Simulation summary

Formula; Space group; Case; Functional; Result
In2SrBa2O6; #139; (0 0 1) surface, top layer O, then Ba; DFT-r2SCAN; change in distance of the outermost O atoms from the slab midplane on relaxation -0.02 Å
Y2FeAl4Ge2; I4/mmm; (101) surface, ending in Al over Ge; DFT-r2SCAN; change in distance of the outermost Al atoms from the slab midplane on relaxation -0.11 Å
Sc3P2; Pnma; (100) surface, ending in Sc over P and Sc; DFT-r2SCAN; change in distance of the outermost Sc atoms from the slab midplane on relaxation -0.10 Å
InAu2Y3; #123; (1 0 3) surface, top layer Y, then YAu2In; DFT-r2SCAN; change in distance of the outermost Y atoms from the slab midplane on relaxation 0.08 Å
Na3HoCl6; P21/c; (010) surface, ending in Cl over Cl; r²SCAN+rVV10; change in distance of the outermost Cl atoms from the slab midplane on relaxation -0.18 Å
BaZn3B2O6F2; #147; (10-10) surface, top layer ZnF (out of ZnBF), then O, B (out of ZnBF) and O; DFT-r2SCAN; "change in distance of the outermost Zn atoms from the slab midplane on relaxation -0.29 Å; change in distance of the outermost F atoms from the slab midplane on relaxation -0.51 Å"
CuBaTe2O7; #40; (0 1 0) surface, top layer Ba, then 2 O; DFT-r2SCAN; change in distance of the outermost Ba atoms from the slab midplane on relaxation -0.46 Å
RuNiCa2O6; #12; (0 0 1) surface, top layer half a plane of Ni, then O; DFT-r2SCAN; change in distance of the outermost Ni atoms from the slab midplane on relaxation -0.42 Å
Li2In; Cmcm; (110) surface, ending in Li over Li and In; DFT-r2SCAN; change in distance of the outermost Li atoms from the slab midplane on relaxation -0.22 Å
C4H14MnN8O6; #2; (1 1 1) surface, top layer H (out of CH3N), then O, half a plane of H, half a plane of H, half a plane of H, O, N, CH2N (out of CH3N) and CH; r²SCAN+rVV10; change in distance of the outermost H atoms from the slab midplane on relaxation -0.43 Å
sulvanite VCu3S4; -; (1 0 0) surface, top layer half a plane of Cu, then 2 S; DFT-r2SCAN; change in distance of the outermost Cu atoms from the slab midplane on relaxation -0.26 Å
rock-salt CaO; Fm-3m; (110) surface, ending in half a plane of CaO over CaO; DFT-r2SCAN; "change in distance of the outermost Ca atoms from the slab midplane on relaxation -0.16 Å; change in distance of the outermost O atoms from the slab midplane on relaxation -0.18 Å"
In2PdSr; #63; (0 0 1) surface, top layer In, then SrPd; DFT-r2SCAN; change in distance of the outermost In atoms from the slab midplane on relaxation -0.07 Å
C14 Laves phase Fe2Ta; -; (10-10) surface, top layer Ta2Fe, then 2 Fe; DFT-r2SCAN; "change in distance of the outermost Ta atoms from the slab midplane on relaxation -0.20 Å; change in distance of the outermost Fe atoms from the slab midplane on relaxation 0.09 Å"
ZnWO4; P2/c; (110) surface, ending in O over O; DFT-r2SCAN; change in distance of the outermost O atoms from the slab midplane on relaxation 0.14 Å
calcium carbodiimide; #166; (11-20) surface, top layer CaCN2, then CaCN2; DFT-r2SCAN; "change in distance of the outermost Ca atoms from the slab midplane on relaxation -0.18 Å; change in distance of the outermost N atoms from the slab midplane on relaxation -0.08 Å; change in distance of the outermost C atoms from the slab midplane on relaxation -0.08 Å"
Ni4BaO8; #166; (0001) surface, top layer half a plane of Ba, then 4 O; DFT-r2SCAN; change in distance of the outermost Ba atoms from the slab midplane on relaxation -0.32 Å
cubic Laves phase Rh2La; -; (1 0 0) surface, top layer half a plane of Rh, then La; DFT-r2SCAN; change in distance of the outermost Rh atoms from the slab midplane on relaxation -0.21 Å
BaRh2Ge2; I4/mmm; (103) surface, ending in Rh over Ge; DFT-r2SCAN; change in distance of the outermost Rh atoms from the slab midplane on relaxation -0.51 Å
Zn2CaF6; #162; (10-10) surface, top layer 2 F, then Zn; DFT-r2SCAN; change in distance of the outermost F atoms from the slab midplane on relaxation 0.04 Å
NaBr·2H2O; #14; (0 1 0) surface, top layer H (out of HO), then O (out of HO) and H; r²SCAN+rVV10; change in distance of the outermost H atoms from the slab midplane on relaxation 0.47 Å
GaAuCu2; #59; (1 0 0) surface, top layer GaAuCu2, then GaAuCu2; DFT-r2SCAN; "change in distance of the outermost Cu atoms from the slab midplane on relaxation -0.03 Å; change in distance of the outermost Au atoms from the slab midplane on relaxation 0.03 Å; change in distance of the outermost Ga atoms from the slab midplane on relaxation 0.14 Å"
FeCoAl2; I4/mmm; (112) surface, ending in FeCoAl2 over FeCoAl2; DFT-r2SCAN; "change in distance of the outermost Fe atoms from the slab midplane on relaxation -0.03 Å; change in distance of the outermost Co atoms from the slab midplane on relaxation -0.09 Å; change in distance of the outermost Al atoms from the slab midplane on relaxation 0.12 Å"
Ba2Sb; #139; (0 0 1) surface, top layer Ba, then Sb; r²SCAN+rVV10; change in distance of the outermost Ba atoms from the slab midplane on relaxation -0.06 Å
CoFeO5P; #62; (0 1 0) surface, top layer half a plane of Co, then O; r²SCAN+U; change in distance of the outermost Co atoms from the slab midplane on relaxation -0.51 Å
Ni3Ca2; #64; (0 0 1) surface, top layer half a plane of Ni, then Ca; DFT-r2SCAN; change in distance of the outermost Ni atoms from the slab midplane on relaxation -0.23 Å
stannite-type HgCu2SiTe4; -; (1 0 1) surface, top layer half a plane of Hg, then Te; r²SCAN+rVV10; change in distance of the outermost Hg atoms from the slab midplane on relaxation -1.16 Å
SnZnLa2O6; #148; (0001) surface, top layer half a plane of Zn, then LaO3; DFT-r2SCAN; change in distance of the outermost Zn atoms from the slab midplane on relaxation -0.51 Å
rock-salt lanthanum monophosphide; -; (1 0 0) surface, top layer LaP, then LaP; r²SCAN+rVV10; "change in distance of the outermost La atoms from the slab midplane on relaxation -0.08 Å; change in distance of the outermost P atoms from the slab midplane on relaxation -0.05 Å"
NaYO2; C2/c; (001) surface, ending in O over NaY; DFT-r2SCAN; change in distance of the outermost O atoms from the slab midplane on relaxation -0.11 Å
Ga2BaSe4; #66; (0 1 1) surface, top layer 2 Se, then BaGa2; r²SCAN+rVV10; change in distance of the outermost Se atoms from the slab midplane on relaxation 0.05 Å
SnRb2Te5; #140; (1 0 0) surface, top layer 2 Te, then Rb2SnTe; r²SCAN+rVV10; change in distance of the outermost Te atoms from the slab midplane on relaxation 0.06 Å